First-principles data

| Formula | Symmetry | Case | Functional | Result | measured |
|---|---|---|---|---|---|
| monoclinic NiSi<sub>2</sub>P<sub>3</sub> | Cc | - | PBEsol, quasi-harmonic to first order | PBEsol coefficient of linear thermal expansion (CLTE) at room temperature, averaged over the three axes 3.0 ×10⁻⁶ K⁻¹; mean linear CTE (300–1000 K, PBEsol) 4.3 ×10⁻⁶ K⁻¹; Grüneisen γ (PBEsol, 300 K) 0.49; α<sub>V</sub> B<sub>T</sub> (300 K, PBEsol) 0.99 MPa/K | - |
| trigonal ordered W<sub>0.75</sub>Mo<sub>0.25</sub>Se<sub>1.5</sub>Te<sub>0.5</sub> | P3m1 | substitutional arsenic on the tellurium site (site 2 of 2), 1 out of 8 | PBE+D3(BJ) | substitutional energy 0.44 eV | - |
| SnZrSe4 | I-4 | - | LDA | volume 28.3 Å3/atom | - |
| tetragonal ordered Hf<sub>0.5</sub>Ti<sub>0.5</sub>N | I4<sub>1</sub>/amd | - | r2SCAN | volumetric mass density 9.91 g cm⁻³; decomposition energy ΔE<sub>d</sub> (compound minus competing phases) 39 meV atom⁻¹; energy of cohesion 7.05 eV atom⁻¹; electronic DOS g(E<sub>F</sub>) 0.38 per eV per atom | - |
| hexagonal PtSn | - | 2 GPa | LDA | calculated electronic band gap 0.00 eV | PtSn (B8_1, P63/mmc) at ambient pressure: band gap 0 eV (a metal, no gap) |
| Heusler HfCu<sub>2</sub>Al | - | - | r2SCAN | density of states within about 0.2 eV of the Fermi energy 0.277 states/eV per atom; mean Fermi velocity ⟨v<sub>F</sub>⟩ 8.276 10⁵ m/s | - |
| trigonal LiGaF<sub>3</sub> (lithium gallium fluoride) | P-31m | - | r2SCAN | enthalpy of formation -2.82 eV atom⁻¹ | - |
| tetragonal TaBO<sub>4</sub> (tantalum orthoborate) | I4<sub>1</sub>/amd | - | r2SCAN | shear modulus 171 GPa; Young's modulus (Y) 432 GPa | - |